{"formula": "Mg₂SiO₄(100) (Pnma) covered by Mo₃B₂(100) (P4/mbm)", "xc": "r2SCAN+rVV10", "remark": "this method failed a lab check: work of separation", "separation work [J m-2]": 2.04}
{"formula": "SrBi₂Ta₂O₉(110) (Cmc2₁) covered by Cu₃Sn(001) (Pmmn)", "xc": "r2SCAN+rVV10", "remark": "this method failed a lab check: work of separation", "separation work [J m-2]": 0.78}
{"formula": "ZrSe₂(0001) (P-3m1) covered by Ca₂Si(100) (Pnma)", "xc": "r2SCAN+rVV10", "separation work [J m-2]": 1.05, "smallest cross-interface atomic separation [Å]": 2.86}
{"formula": "ZnSe(110) (F-43m) covered by OsAl₂(001) (I4/mmm)", "xc": "r2SCAN+rVV10", "separation work [J m-2]": 1.14, "smallest cross-interface atomic separation [Å]": 2.44, "interface dipole [eV]": -1.42}
{"formula": "AgAlSe₂(103) (I-42d) covered by RuP₂(010) (Pnnm)", "xc": "r2SCAN+rVV10", "separation work [J m-2]": 1.17, "smallest cross-interface atomic separation [Å]": 2.32, "interface dipole [eV]": -0.137}
{"formula": "CdZnTe₂(001) (P-4m2) [zincblende (100)] covered by NaBr(100) (Fm-3m)", "xc": "r2SCAN+rVV10", "separation work [J m-2]": 0.226, "smallest cross-interface atomic separation [Å]": 2.76, "interface dipole [eV]": -0.982}
{"formula": "Na₃P(10-11) (P6₃/mmc) covered by BaZnOS(010) (Cmcm)", "xc": "r2SCAN+rVV10", "separation work [J m-2]": 0.372, "smallest cross-interface atomic separation [Å]": 2.84, "interface dipole [eV]": 0.790}
{"formula": "HoTl(100) (Pm-3m) covered by HfC(100) (Fm-3m)", "xc": "r2SCAN+rVV10", "separation work [J m-2]": 2.62, "smallest cross-interface atomic separation [Å]": 2.40, "contact potential difference V_CPD [eV]": 0.64}
{"formula": "BiTaO₄(010) (Pnna) covered by NaN₃(01-12) (R-3m)", "xc": "r2SCAN+rVV10", "separation work [J m-2]": 0.30, "smallest cross-interface atomic separation [Å]": 2.61, "interface dipole [eV]": 0.28}
{"formula": "Na₂Se(110) (Fm-3m) covered by SrS₂(112) (I4/mcm)", "xc": "r2SCAN+rVV10", "separation work [J m-2]": 0.582, "smallest cross-interface atomic separation [Å]": 2.70, "interface dipole [eV]": 0.194}
{"formula": "Ca₂SiO₄(100) (Pnma) covered by Ta₆S(001) (C2/c)", "xc": "r2SCAN+rVV10", "remark": "this method failed a lab check: work of separation", "separation work [J m-2]": 1.48}
{"formula": "BaZrO₃(110) (Pm-3m) covered by BiScO₃(010) (Cc)", "xc": "r2SCAN+rVV10", "separation work [J m-2]": 2.68, "smallest cross-interface atomic separation [Å]": 2.01}
{"formula": "Rb₂PtS₂(011) (Immm) covered by 4H SiC(10-10)", "xc": "r2SCAN+rVV10", "separation work [J m-2]": 0.994, "smallest cross-interface atomic separation [Å]": 1.89, "interface dipole [eV]": 2.85}
{"formula": "GeTe(111) (Fm-3m) covered by TaNi₃(001) (Pmmn)", "xc": "r2SCAN+rVV10", "remark": "this method failed a lab check: work of separation", "separation work [J m-2]": 2.14}
{"formula": "RuP₂(001) (Pnnm) covered by CsS(011) (Immm), fit 2", "xc": "r2SCAN+rVV10", "separation work [J m-2]": 0.962, "smallest cross-interface atomic separation [Å]": 2.32, "interface dipole [eV]": -3.09}
{"formula": "Au(100) (Fm-3m) covered by CuS₂(100) (Pa-3)", "xc": "r2SCAN+rVV10", "separation work [J m-2]": 1.20, "smallest cross-interface atomic separation [Å]": 2.41, "contact potential difference V_CPD [eV]": 0.193}
{"formula": "RuAl(110) on top of fluorite-type SrF₂(110)", "xc": "r2SCAN+rVV10", "remark": "this method failed a lab check: a work of adhesion's change between two substrates", "ideal work of separation (W_sep) [J m-2]": 0.54, "W_adh (upper limit 2 × metal surface energy) [J m-2]": 0.54, "contact angle (CA) [deg]": 143}
{"formula": "CuAu(101) on top of K-terminated cubic perovskite-type KMgF₃(001)", "xc": "r2SCAN+rVV10", "remark": "this method failed a lab check: a work of adhesion's change between two substrates", "ideal work of separation (W_sep) [J m-2]": 0.33, "W_adh (upper limit 2 × metal surface energy) [J m-2]": 0.33, "contact angle (CA) [deg]": 140}
{"formula": "WS₂(0001) (P6₃/mmc) covered by La₂SiO₅(010) (P2₁/c)", "xc": "r2SCAN+rVV10", "separation work [J m-2]": 0.35, "smallest cross-interface atomic separation [Å]": 2.67, "interface dipole [eV]": -0.16}
{"formula": "F-43m GaSb(110) on R32 Ga7Te10(01-12)", "xc": "r2SCAN+rVV10", "separation work [J m-2]": 0.55, "smallest cross-interface atomic separation [Å]": 2.46, "interface dipole [eV]": -0.56}
{"formula": "Pnma Cs2S(001) on I4/mmm Sr3Ti2O7(001)", "xc": "r2SCAN+rVV10", "separation work [J m-2]": 0.339, "smallest cross-interface atomic separation [Å]": 3.23, "interface dipole [eV]": -0.389}
{"formula": "Cu(110) (Fm-3m) covered by Ir₃Si(001) (I4/mcm), fit 3", "xc": "r2SCAN+rVV10", "separation work [J m-2]": 3.95, "smallest cross-interface atomic separation [Å]": 2.37, "contact potential difference V_CPD [eV]": 0.794}
{"formula": "PbTe(100) (Fm-3m) covered by NaF(100) (Fm-3m), fit 2", "xc": "r2SCAN+rVV10", "separation work [J m-2]": 0.257, "smallest cross-interface atomic separation [Å]": 2.92, "interface dipole [eV]": -0.606}
{"formula": "Au(001) on top of spinel-type ZnAl₂O₄(001)", "xc": "r2SCAN+rVV10", "remark": "this method failed a lab check: a work of adhesion's change between two substrates", "ideal work of separation (W_sep) [J m-2]": 0.77, "W_adh (upper limit 2 × metal surface energy) [J m-2]": 0.77, "contact angle (CA) [deg]": 116}
{"formula": "Mo(110) on top of TaN-terminated TaN(0001) (ε-TaN type)", "xc": "r2SCAN+rVV10", "ideal work of separation (W_sep) [J m-2]": 3.88, "W_adh (upper limit 2 × metal surface energy) [J m-2]": 3.88, "contact angle (CA) [deg]": 81.3, "separation between the metal and substrate slabs [Å]": 1.91}
{"formula": "InAs(110) (F-43m) covered by ScNbO₄(110) (P2/c)", "xc": "r2SCAN+rVV10", "separation work [J m-2]": 0.48, "smallest cross-interface atomic separation [Å]": 2.11, "interface dipole [eV]": -0.52}
{"formula": "P63mc CdS(10-10) on R-3 CrI3(0001)", "xc": "r2SCAN+rVV10", "separation work [J m-2]": 0.26, "smallest cross-interface atomic separation [Å]": 3.61, "interface dipole [eV]": 0.40}
{"formula": "WC(10-10) (P-6m2) covered by ZrSi₂(010) (Cmcm)", "xc": "r2SCAN+rVV10", "separation work [J m-2]": 3.95, "smallest cross-interface atomic separation [Å]": 2.18, "contact potential difference V_CPD [eV]": -2.11}
{"formula": "Im-3m Na(100) on Fm-3m HfC(100)", "xc": "r2SCAN+rVV10", "separation work [J m-2]": 0.876, "smallest cross-interface atomic separation [Å]": 2.52, "contact potential difference V_CPD [eV]": -1.55}
{"formula": "CoAl₂O₄(111) (Fd-3m) covered by RbTmO₂(0001) (R-3m)", "xc": "r2SCAN+rVV10", "separation work [J m-2]": 0.291, "smallest cross-interface atomic separation [Å]": 2.90, "interface dipole [eV]": -3.13}
{"formula": "TiPtGe(100) (F-43m) covered by SnSe(010) (Cmcm)", "xc": "r2SCAN+rVV10", "separation work [J m-2]": 1.38, "smallest cross-interface atomic separation [Å]": 2.68, "interface dipole [eV]": -0.53}
{"formula": "YB₄(100) (P4/mbm) covered by V(110) (Im-3m)", "xc": "r2SCAN+rVV10", "separation work [J m-2]": 3.46, "smallest cross-interface atomic separation [Å]": 2.14, "contact potential difference V_CPD [eV]": 1.12}